Simulation summary

According to GFN1-xTB (tight binding), GaInN<sub>2</sub> in P3m1 has a volume of the conventional unit cell of 59.92 Å³, a number of formula units Z of 1 and a volume per atom of 14.98 Å³.
At the MACE-MPA-0+D3(BJ) (machine-learned potential) level, In<sub>3</sub>GaP<sub>4</sub> in Pm shows a volume of the conventional unit cell of 195.5 Å³, a number of formula units Z of 1 and a volume per atom of 24.43 Å³.
At the r2SCAN+rVV10 level, tungsten hexaiodide (WI<sub>6</sub>) in R-3 shows a volume of the conventional unit cell (hexagonal axes) of 761.9 Å³ and a number of formula units Z of 3.
At the PET-MAD-S 1.6 (machine-learned potential) level, PZT 50/50 (Pb<sub>2</sub>ZrTiO<sub>6</sub>) in R3m shows a volume of the conventional unit cell (hexagonal axes) of 405.3 Å³ and a number of atoms in the cell of 30.
At the r²SCAN level, La<sub>3</sub>Cu<sub>2</sub> in R-3 shows a volume of the conventional unit cell (hexagonal axes) of 1232 Å³ and a number of formula units Z of 9.
At the N12 level, PdCu<sub>2</sub>Ag<sub>6</sub> in Immm shows a volume of the conventional unit cell of 282.5 Å³ and a number of formula units Z of 2.
At the GGA-PBE level, ordered Hf<sub>0.5</sub>Ti<sub>0.5</sub>O<sub>2</sub> in P-42<sub>1</sub>m shows a volume of the conventional unit cell (12 atoms) of 141.0 Å³.
At the r2SCAN+rVV10 level, C<sub>5</sub>H<sub>6</sub>O<sub>2</sub> in P2<sub>1</sub>2<sub>1</sub>2<sub>1</sub> shows a volume of the conventional unit cell of 433.7 Å³ and a number of formula units Z of 4.
At the r²SCAN level, TiCo<sub>2</sub>Al<sub>5</sub> in I4/mmm shows a volume of the conventional unit cell of 216.3 Å³ and a number of formula units Z of 2.
At the HSE level, Hg<sub>3</sub>MgS<sub>2</sub>Se<sub>2</sub> in Cmm2 shows a volume of the conventional unit cell of 430.0 Å³ and a number of atoms in the cell of 16.
According to rev-vdW-DF2, GeC4Si3 in P3m1 has a volume of the conventional unit cell (8 atoms) of 89.30 Å³.
According to PET-MAD-S 1.6 (machine-learned potential), MgCuAgI<sub>4</sub> in I-4 has a volume of the conventional unit cell (Z = 2) of 490.8 Å³.
According to GGA-PBEsol, tin dioxide (SnO<sub>2</sub>) in P3<sub>1</sub>21 has a volume of the conventional unit cell of 148.1 Å³ and a number of formula units Z of 3.
At the r²SCAN level, RhGa2Al6 in P-62m shows a volume of the conventional unit cell of 146.1 Å³, a number of atoms in the cell of 9 and a volume per atom of 16.23 Å³.
According to HSE, BaCu<sub>2</sub>Si in R3m has a volume of the conventional unit cell (hexagonal axes, 12 atoms) of 265.6 Å³ and a volume per atom of 22.13 Å³.
At the r²SCAN level, Co<sub>21</sub>Sn<sub>2</sub>B<sub>6</sub> in Fm-3m shows a volume of the conventional unit cell (Z = 4) of 1162 Å³ and a volume per atom of 10.02 Å³.
At the MACE-MPA-0 (machine-learned potential) level, La4Al3Ga in Cm shows a volume of the conventional unit cell (16 atoms) of 466.3 Å³.
According to r²SCAN, LaAlN<sub>2</sub> in I-42d has a volume of the conventional unit cell (16 atoms) of 225.6 Å³.
At the r2SCAN+rVV10 level, bismuth monochloride (BiCl) in C2/m shows a volume of the conventional unit cell (16 atoms) of 498.7 Å³.
According to GGA-PBEsol, TaVS<sub>5</sub> in Pm has a volume of the conventional unit cell of 140.2 Å³ and a number of formula units Z of 1.
According to r²SCAN, In<sub>2</sub>Al<sub>6</sub>AsPSb<sub>6</sub> in Cm has a volume of the conventional unit cell (32 atoms) of 919.8 Å³.
According to r2SCAN+rVV10, CuSeS<sub>3</sub> in P1 has a volume of the conventional unit cell of 338.6 Å³, a number of formula units Z of 3 and a volume per atom of 22.57 Å³.
At the r²SCAN level, BaSrAl4S4Se4 in C222 shows a volume of the conventional unit cell of 742.9 Å³, a number of formula units Z of 2 and a volume per atom of 26.53 Å³.
According to r²SCAN, MgHgZnCdTe4 in Cm has a volume of the conventional unit cell of 531.8 Å³ and a number of atoms in the cell of 16.
According to r²SCAN, Mg<sub>2</sub>Rh<sub>2</sub>Zn in P4/mbm has a volume of the conventional unit cell (10 atoms) of 160.4 Å³.
According to PET-OMAD-S (machine-learned potential), CuAu-I-type Ga<sub>2</sub>AsSb has a volume of the conventional unit cell of 102.1 Å³, a number of formula units Z of 1 and a volume per atom of 25.53 Å³.
At the r²SCAN level, Li<sub>2</sub>PtH<sub>4</sub> in I4/mmm shows a volume of the conventional unit cell (14 atoms) of 130.8 Å³.
According to r²SCAN, LaLuTa<sub>2</sub>O<sub>8</sub> in P2 has a volume of the conventional unit cell of 155.1 Å³ and a number of formula units Z of 1.
At the r2SCAN+rVV10 level, Ba<sub>2</sub>C<sub>6</sub>As in R-3m shows a volume of the conventional unit cell (hexagonal axes) of 459.0 Å³ and a number of formula units Z of 3.
According to GGA-PBE, CsSnBrCl2 in P4/mmm has a volume of the conventional unit cell (5 atoms) of 186.8 Å³.
At the GGA-PBEsol level, Ca3CdO4 in Pmmm shows a volume of the conventional unit cell (8 atoms) of 106.7 Å³.
At the r²SCAN level, Ba<sub>6</sub>Al<sub>2</sub>O<sub>9</sub> in I4/m shows a volume of the conventional unit cell of 600.4 Å³ and a number of formula units Z of 2.